Computed values

IrSnS (P21/c) by SevenNet-0+D3(BJ) (machine-learned potential) -> unit cell volume (12 atoms) 222.7 Å³
omega-Zr (No. 191) by DFT (r2SCAN) -> unit cell volume 69.42 Å³, number of atoms in the cell 3
Fe3Ge (Pm-3m) by DFT (PBEsol) -> unit cell volume (4 atoms) 46.54 Å³
rhombohedral Ga4AlBN6 (No. 146) by DFT (PBEsol) -> unit cell volume (hexagonal axes) 365.3 Å³, number of formula units Z 3, volume per atom 10.15 Å³